Computed values

PBEsol predicts that orthorhombic Co2PtGeSi2 (No. 38) has a volume of the conventional unit cell of 163.5 Å³ and a number of atoms in the cell of 12.
HISS predicts that rhombohedral Hf5C4O (No. 166) has a volume of the conventional unit cell (hexagonal axes) of 369.7 Å³, a number of atoms in the cell of 30 and a volume per atom of 12.32 Å³.
revPBE gives orthorhombic Ta2SrO6 (No. 62) a volume of the conventional unit cell of 497.2 Å³ and a number of atoms in the cell of 36.
r²SCAN gives orthorhombic AlFe2La (No. 51) a volume of the conventional unit cell (Z = 2) of 153.2 Å³ and a volume per atom of 19.15 Å³.
r²SCAN predicts that monoclinic Pd13Zr7 (No. 12) has a volume of the conventional unit cell (40 atoms) of 692.8 Å³.
SCAN+rVV10 predicts that Y4AuHg (P4/mmm) has a volume of the conventional unit cell (6 atoms) of 162.9 Å³ and a volume per atom of 27.15 Å³.
HSE12s predicts that Si3C (P-3m1) has a volume of the conventional unit cell (8 atoms) of 116.5 Å³.
PBE predicts that hexagonal Re3WZr2 (No. 194) has a volume of the conventional unit cell of 214.6 Å³ and a number of atoms in the cell of 12.
LDA gives L10 IrTi a volume of the conventional unit cell (Z = 1) of 28.55 Å³ and a volume per atom of 14.28 Å³.
PBE predicts that orthorhombic Cr8HfB12 (No. 71) has a volume of the conventional unit cell of 352.0 Å³ and a number of formula units Z of 2.
PBE predicts that cubic ordered Mg0.75Cd0.25 (No. 221) has a volume of the conventional unit cell of 87.59 Å³ and a number of atoms in the cell of 4.
LDA predicts that monoclinic Ga4TeSeS2 (No. 6) has a volume of the conventional unit cell of 196.6 Å³ and a number of formula units Z of 1.
r²SCAN predicts that trigonal SnPb5Se6 (No. 164) has a volume of the conventional unit cell of 349.4 Å³ and a number of formula units Z of 1.
LDA predicts that C10H6As4Se4 (Fmmm) has a volume of the conventional unit cell (Z = 4) of 1501 Å³.
PBEsol gives cubic HfRb4Se4 (No. 215) a volume of the conventional unit cell of 330.1 Å³ and a number of formula units Z of 1.
r²SCAN gives tetragonal NiPt2W (No. 139) a volume of the conventional unit cell (8 atoms) of 112.4 Å³ and a volume per atom of 14.05 Å³.
LAK predicts that MgZnSe2 (P-4m2) has a volume of the conventional unit cell of 100.6 Å³ and a number of formula units Z of 1.
r²SCAN predicts that orthorhombic CrTmGe (No. 62) has a volume of the conventional unit cell (24 atoms) of 468.2 Å³.
r2SCAN0+SOC gives tetragonal ZnBeGe2As4 (No. 121) a volume of the conventional unit cell of 332.1 Å³ and a number of formula units Z of 2.
PET-OMat-S (machine-learned potential) gives spinel Cr2ZnS4 (No. 227) a volume of the conventional unit cell (56 atoms) of 1011 Å³.
GFN1-xTB (tight binding) predicts that SnSi2 (I-4m2) has a volume of the conventional unit cell (Z = 4) of 301.6 Å³.
PBE0 predicts that tetragonal FeLiF4 (No. 109) has a volume of the conventional unit cell of 261.4 Å³ and a number of formula units Z of 4.
r²SCAN gives RbNiFeF6 (Imma) a volume of the conventional unit cell of 542.2 Å³, a number of formula units Z of 4 and a volume per atom of 15.06 Å³.
r2SCAN+rVV10 predicts that La2NiIrSi6 (P4mm) has a volume of the conventional unit cell (10 atoms) of 174.2 Å³ and a volume per atom of 17.42 Å³.